{"compound": "orthorhombic BiGaHf2Pt2", "space_group": "Pmm2", "method": "GGA-PBEsol", "energy relative to the I-42d order [meV/atom]": 28.40}